SrPtAl6 (P4/mmm) was studied in HSE06 hybrid DFT, where its unit cell volume equals 159.4 Å³ and its number of atoms in the cell equals 8. Within PET-OMat-S (machine-learned potential), ZrTiPt (P4/nmm) is found to have a unit cell volume (Z = 2) of 108.7 Å³. MgCdGe$_{2}$O$_{6}$ (R3) was studied in DFT (PBE), where its unit cell volume (hexagonal axes) equals 327.4 Å³, its number of formula units Z equals 3 and its volume per atom equals 10.91 Å³. Within HSE12, Sc$_{6}$Co$_{4}$NiPd (I4/mmm) is found to have a unit cell volume of 404.4 Å³ and a number of atoms in the cell of 24. Within DFT (PBEsol), Rb$_{2}$TiBr$_{5}$ (P4/mmm) is found to have a unit cell volume (8 atoms) of 278.0 Å³. half-Heusler LiCaP (F-43m) was studied in r2SCAN meta-GGA, where its unit cell volume (12 atoms) equals 273.9 Å³ and its volume per atom equals 22.82 Å³. Within r2SCAN meta-GGA, LaMgNiN3 (C2/m) is found to have a unit cell volume of 390.5 Å³ and a number of atoms in the cell of 24. Rb$_{2}$Ni(SO$_{4}$)$_{2}$·6H$_{2}$O Tutton salt was studied in r2SCAN meta-GGA, where its unit cell volume equals 670.8 Å³ and its number of formula units Z equals 2. CuSbSe2 (P3m1) was studied in DFT (PBEsol), where its unit cell volume equals 100.3 Å³, its number of formula units Z equals 1 and its volume per atom equals 25.07 Å³. Bi2CoO5 (P21) was studied in r²SCAN+U+rVV10, where its unit cell volume (64 atoms) equals 826.2 Å³ and its volume per atom equals 12.91 Å³. CrRu$_{2}$Rh$_{2}$ (I4/mmm) was studied in r2SCAN meta-GGA, where its unit cell volume (Z = 2) equals 135.4 Å³ and its volume per atom equals 13.54 Å³. Cu5Sn (F-43m) was studied in r2SCAN meta-GGA, where its unit cell volume equals 320.9 Å³ and its number of atoms in the cell equals 24. Within r2SCAN meta-GGA, ScIrGa$_{2}$ (Cmcm) is found to have a unit cell volume (16 atoms) of 267.4 Å³. Within r2SCAN meta-GGA, Ba$_{4}$PbBi$_{2}$O$_{10}$ (I4/mmm) is found to have a unit cell volume (34 atoms) of 582.1 Å³ and a volume per atom of 17.12 Å³. Ni2AgCuSn4 (P2/m) was studied in DFT (PBEsol), where its unit cell volume equals 147.3 Å³ and its number of atoms in the cell equals 8. Within BEEF-vdW, NpSi$_{3}$ (P4/mmm) is found to have a unit cell volume of 65.17 Å³, a number of atoms in the cell of 4 and a volume per atom of 16.29 Å³. Within PET-OMAD-S+D3(BJ) (machine-learned potential), chalcopyrite BeCN$_{2}$ is found to have a unit cell volume of 96.06 Å³ and a number of atoms in the cell of 16. S (P3$_{1}$21) was studied in r2SCAN meta-GGA, where its unit cell volume equals 80.63 Å³, its number of atoms in the cell equals 3 and its volume per atom equals 26.88 Å³. Zr$_{4}$MoGe$_{3}$ (I4/mcm) was studied in r2SCAN meta-GGA, where its unit cell volume (Z = 4) equals 591.2 Å³ and its volume per atom equals 18.47 Å³. Within WC, CsNa$_{2}$TaSe$_{3}$S (Cm) (remark: doubtful: it relaxed to a cell whose proportions differ from the given one's by over 8%) is found to have a unit cell volume (16 atoms) of 479.3 Å³. Within r2SCAN meta-GGA, Sc$_{4}$Be$_{3}$Ge$_{4}$ (R3m) is found to have a unit cell volume (hexagonal axes) of 543.8 Å³ and a number of atoms in the cell of 33. K$_{2}$NiF$_{6}$ (Fm-3m) was studied in r2SCAN meta-GGA, where its unit cell volume equals 519.5 Å³, its number of atoms in the cell equals 36 and its volume per atom equals 14.43 Å³. Ti$_{3}$ReAu$_{2}$ (P4/mmm) was studied in PET-OMat-S (machine-learned potential), where its unit cell volume equals 99.89 Å³ and its number of atoms in the cell equals 6. Fe$_{3}$Ge$_{2}$Te$_{6}$ (P-31c) was studied in r2SCAN meta-GGA, where its unit cell volume equals 593.3 Å³ and its number of atoms in the cell equals 22.